Computed values

| formula | space group | functional | remark | result |
|---|---|---|---|---|
| Tl4Nb2S11 | C2 | r²SCAN+rVV10 | - | magnetic moment 0.00 μB/formula unit |
| Ni2O5Sr3 | Cmmm | LDA | - | total magnetic moment per formula unit 0.47 μB |
| Co4GeSc5 | P4/mmm | HSE03 | another spin order may be lower | magnetic moment 2.01 μB per formula unit |
| NbFeNiGa | I-4m2 | LDA | other calculations of this phase find no net moment | magnetic moment 0.98 μB per formula unit |
| K2P2Ti | Ibam | PBE | - | magnetic moment per formula unit 0.00 μB |
| AgGeMg | P4/nmm | r²SCAN+rVV10 | - | net magnetic moment 0.00 μB/formula unit |
| V5Mn6Ge | Cmmm | r²SCAN | doubtful | net moment per formula unit 5.09 μB |
| CoScSi3 | Cmmm | r²SCAN | - | magnetic moment 0.00 μB per formula unit |
| Ba5Ru2O9(O2) | C2/c | r²SCAN+rVV10 | - | net moment per formula unit 0.00 μB |
| Ga2MnTi | Cmmm | PBEsol | another spin order may be lower | magnetic moment 2.20 μB/formula unit |
| AsU | R-3m | r²SCAN | the magnetic order is undecided | net moment 2.81 μB/formula unit |
| Ba3GaIr2 | P6_3/mmc | r²SCAN | - | net magnetic moment 0.00 μB/formula unit |
| HfGeH | Cmcm | r²SCAN | - | total spin moment 0.00 μB/formula unit |
| InTaO3 | C2/m | r²SCAN+rVV10 | - | magnetic moment 0.00 μB/formula unit |
| CsErSe2 | R-3m | r²SCAN+rVV10 | 4f moments left out | total spin moment per formula unit 0.00 μB |
| AsCu2Dy2 | P6_3/mmc | r²SCAN | 4f moments left out | magnetic moment per formula unit 0.00 μB |
| K2RhF6 | P-3m1 | PBEsol | other calculations of this phase find no net moment | net magnetic moment 1.00 μB/formula unit |
| Al7Fe5La | Imm2 | r²SCAN | - | magnetic moment per formula unit 11.3 μB |
| Cl2KNa | R-3m | r²SCAN+rVV10 | - | total magnetic moment 0.00 μB/formula unit |
| La2MgO8Sr2 | C2/c | r²SCAN | - | net magnetic moment 0.00 μB/formula unit |
| CrO6SmTe | P-31c | r²SCAN+U | 4f moments left out | magnetic moment 0.00 μB per formula unit |
| γ′-GaNi3 | - | LDA | - | total magnetic moment 0.69 μB per formula unit |
| C2FeSc | Amm2 | LDA+U | other calculations of this phase find no net moment | magnetic moment 0.63 μB/formula unit |
| arsenopyrite-type AsFeTe | - | r²SCAN | - | magnetic moment 0.00 μB per formula unit |
| BiFe2O8Sb | Immm | LDA+U | not the ground state | magnetic moment 9.99 μB/formula unit |
| HfPt2 | I4/mmm | r²SCAN | - | total magnetic moment per formula unit 0.00 μB |
| Cs4F6Mn | R-3c | r²SCAN+U | the magnetic order is undecided | magnetic moment per formula unit 5.00 μB |
| MnRhPtZn | F-43m | r²SCAN-L | other calculations of this phase find no net moment | total spin moment per formula unit 4.41 μB |
| BCoLiO3 | P-1 | r²SCAN+U | - | magnetic moment 0.00 μB per formula unit |
| filled skutterudite Fe4P12Pr | - | PBEsol | 4f moments left out | net moment per formula unit 0.00 μB |
| KO4V2 | P2_1/m | r²SCAN+U | the magnetic order is undecided | total magnetic moment per formula unit 3.00 μB |
| Co3Ni2Pd | P3m1 | PBE | another spin order may be lower | magnetic moment 6.78 μB per formula unit |